Calculations on CaCuMgF6 in No. 163 with DFT (r2SCAN) yield a magnetization M of 0.11 μB per atom.